[r2SCAN+rVV10] HgIn3F3 [P21/m]: ρλ along the worst axis = 132 ×10⁻¹⁶ Ω m²
[r2SCAN meta-GGA] Ti2AlSn [I-4m2, #119]: ρλ along the worst axis = 16.6 ×10⁻¹⁶ Ω m²
[r2SCAN meta-GGA] Co2NiGa3 [P-3m1]: ρλ along the worst axis = 19.1 ×10⁻¹⁶ Ω m²
[r2SCAN+U] Ni3(O2)4 [R-3, #148]: ρλ along the worst axis = 21.5 ×10⁻¹⁶ Ω m², transport spin polarization Pt = 44 %
[r2SCAN meta-GGA] Ag3Zn6Al [P21/m, #11]: ρλ along the worst axis = 12.8 ×10⁻¹⁶ Ω m²
[r2SCAN meta-GGA] Zr2Ni2Ga [Immm]: ρλ along the worst axis = 17.3 ×10⁻¹⁶ Ω m²
[r2SCAN meta-GGA] Ag5Bi [Cmmm, #65]: ρλ along the worst axis = 15.2 ×10⁻¹⁶ Ω m²
[r2SCAN meta-GGA] LaGd2Mg3Ir2Pt [Amm2, #38]: ρλ along the worst axis = 44.9 ×10⁻¹⁶ Ω m²
[r2SCAN meta-GGA] Hf3MnIr2 [P4/mmm]: ρλ along the worst axis = 27.8 ×10⁻¹⁶ Ω m²
[r2SCAN meta-GGA] ZrRhGe [P-62m, #189]: ρλ along the worst axis = 23.0 ×10⁻¹⁶ Ω m²
[r2SCAN meta-GGA] V4NiRu5 [P4/mmm]: ρλ along the worst axis = 26.8 ×10⁻¹⁶ Ω m², transport spin polarization Pt = 6 %
[r2SCAN meta-GGA] LaIr2P [P6222, #180]: ρλ along the worst axis = 56.5 ×10⁻¹⁶ Ω m²